1. InGaAl2P2Sb2 [Pm]: PET-MAD-S 1.6 (machine-learned potential) cell volume 207.1 Å³, number of atoms in the cell 8, volume per atom 25.88 Å³
2. FeCoPd$_{4}$Pt$_{10}$ [No. 12]: PET-OMat-S (machine-learned potential) cell volume 492.9 Å³, number of formula units Z 2
3. KEuGeS$_{4}$ [No. 4]: r2SCAN+rVV10 cell volume 358.0 Å³, number of formula units Z 2, volume per atom 25.57 Å³
4. BaSrNBr [R-3m]: HSE06 cell volume (hexagonal axes) 642.7 Å³, number of atoms in the cell 24
5. MgTa2O6 [C2/m]: SevenNet-0 (machine-learned potential) cell volume (Z = 2) 229.6 Å³
6. HgAl$_{4}$As$_{4}$S [No. 160]: r2SCAN cell volume (hexagonal axes) 700.8 Å³, number of atoms in the cell 30
7. Li2In5 [P4/mbm]: r2SCAN cell volume 319.8 Å³, number of atoms in the cell 14
8. Cu$_{5}$AgAl$_{9}$ [No. 5]: PET-OMAD-S (machine-learned potential) cell volume 426.8 Å³, number of atoms in the cell 30
9. CsCl-type neptunium arsenide [No. 221]: rVV10 cell volume 44.72 Å³, number of atoms in the cell 2, volume per atom 22.36 Å³
10. AlBN$_{2}$ [No. 38]: rVV10 cell volume (Z = 6) 275.1 Å³, volume per atom 11.46 Å³
11. Ba$_{2}$B$_{6}$O$_{9}$(OH)$_{4}$ [No. 4]: vdW-DF3-opt2 cell volume (50 atoms) 491.5 Å³
12. Zr$_{6}$Ge$_{2}$Si [No. 189]: r2SCAN cell volume 181.4 Å³, number of formula units Z 1, volume per atom 20.16 Å³
13. Ta2Mn3Ru [P63/mmc]: r2SCAN cell volume (Z = 2) 171.6 Å³
14. Ti$_{3}$NiN [No. 63]: HSE06 cell volume 250.7 Å³, number of formula units Z 4
15. InNb$_{2}$S$_{4}$ [No. 44]: r2SCAN+rVV10 cell volume (14 atoms) 304.4 Å³
16. VWZn [No. 156]: MS-PBEl cell volume 43.04 Å³, number of formula units Z 1
17. KNa$_{2}$PO$_{4}$ [No. 33]: r2SCAN cell volume (32 atoms) 443.2 Å³, volume per atom 13.85 Å³
18. MoCr2Ge [Ama2]: PBEsol cell volume 204.5 Å³, number of atoms in the cell 16
19. cubic cesium tin(IV) bromide: revPBE cell volume 1635 Å³, number of formula units Z 4
20. CsRbAs$_{2}$S$_{4}$ [No. 5]: r2SCAN+rVV10 cell volume 517.3 Å³, number of atoms in the cell 16
21. titanium disilicide (TiSi$_{2}$) [No. 11]: PBEsol cell volume 83.43 Å³, number of atoms in the cell 6
22. LaMg$_{5}$ [No. 216]: PBEsol cell volume 611.7 Å³, number of atoms in the cell 24
23. Li$_{3}$V$_{3}$NbO$_{8}$ [No. 166]: MACE-MPA-0 (machine-learned potential) (remark: not the ground state) cell volume (hexagonal axes, Z = 3) 481.2 Å³
24. BaCuSi$_{2}$P$_{3}$ [No. 11]: MACE-MPA-0 (machine-learned potential) cell volume 307.2 Å³, number of atoms in the cell 14, volume per atom 21.95 Å³
25. BaMo$_{3}$P$_{3}$ [No. 176]: PBE cell volume (Z = 2) 302.8 Å³
26. Pb$_{2}$CdSeTe$_{2}$ [No. 164]: r2SCAN+SOC cell volume 183.8 Å³, number of formula units Z 1
27. Hf$_{4}$Al$_{2}$CN [No. 164]: PBEsol cell volume 126.4 Å³, number of formula units Z 1, volume per atom 15.80 Å³
28. ScAlGeO [R-3m]: PBEsol cell volume (hexagonal axes, Z = 6) 383.9 Å³
29. FeSeS [No. 10]: PBEsol cell volume 87.80 Å³, number of atoms in the cell 6
30. MoNiAg2Al6 [Amm2]: EAM (force field) (remark: doubtful: it relaxed to a cell whose proportions differ from the given one's by over 8%) cell volume (Z = 2) 336.9 Å³, volume per atom 16.84 Å³
31. Eu$_{2}$GdSbO$_{6}$ [No. 87]: r2SCAN cell volume (20 atoms) 285.8 Å³
32. Nb7Si2O11 [P-3m1]: PBEsol cell volume (20 atoms) 222.0 Å³